Simulation summary

r2SCAN meta-GGA predicts that the (11-1) surface of Zn2Si2SbAs3 (space group C2) (ending in ZnSiSbAs over ZnAs and, on the other side, ending in SiAs over ZnAs) has a γ_avg of 0.70 J m-2, an unoccupied surface-state position below the conduction band edge of 0.55 eV and a tensile surface stress averaged over both faces and all in-plane directions of 0.8 N/m.
mTASK gives ReMo2PtTe8 (space group P2/m, #10) a computed band gap Eg of 0.0 eV.